DFT results

| formula | space group | case | functional | remark | result |
|---|---|---|---|---|---|
| Ba3SrTa2O9 | P-3m1 | - | BLYP | - | calculated largest gap near E_F 3.618 eV; calculated electronic gap between occupied and empty levels 3.618 eV |
| RbCrSe2 | I-4m2 | - | HSE06 | - | lowest zone-center optical phonon frequency (negative if imaginary) 65.34 cm⁻¹ |
| UCu4Ag (100) | F-43m | top layer a half layer of Ag, then 2 Cu | r²SCAN | - | U magnetic moment (topmost sites, within atomic spheres) 2.45 μ_B |
| C14H14Au2Cl2FeO2 | P-1 | - | r2SCAN+rVV10 | - | calculated min. direct gap (incl. SOC) 1.88 eV |
| Ga2AsP (112) [zincblende (110)]/MgGeN2 (010) heterostructure | - | - | r2SCAN+rVV10 with HSE06 band edges | - | valence band step from the substrate to the film 1.81 eV; conduction band step from the substrate to the film -0.595 eV |
| zinc-blende InBi | - | - | r2SCAN+rVV10 | - | Bi 6p-band center vs. E_F (occupied states) -2.54 eV |
| Mn2Al5Ge5 | Cmcm | - | r²SCAN | - | principal component of the electric field gradient at the manganese site -4.54 ×10²¹ V/m²; Mn quadrupolar asymmetry parameter η_Q 0.53; abs(C_Q) for Mn 36.2 MHz; highest NQR transition frequency for Mn 10.3 MHz |
| BaMg3(CO3)4 | R32 | - | r²SCAN | - | per-axis rms displacement of Ba atoms from equilibrium at 298 K 0.094 Å; per-axis rms displacement of Mg atoms from equilibrium at 298 K 0.083 Å; per-axis rms displacement of C atoms from equilibrium at 298 K 0.080 Å; per-axis rms displacement of O atoms from equilibrium at 298 K 0.101 Å |
| CsCoF4 | I4/mcm | - | r2SCAN+U | - | energy above the hull (EAH) 0.0 meV/atom; crystal density 4.36 g/cc |
| TaMnIr2 | Pmmm | pressure: 6 GPa | PET-OMat-S (machine-learned potential) | not the ground state | atomic volume 14.3 Å³ per atom |
| antiperovskite Ca3SnO (110) | - | - | r²SCAN | - | surface ionization energy 1.87 eV |
| TaVSn2Se8 | P-1 | - | r2SCAN+rVV10 | - | formation enthalpy -0.63 eV/atom |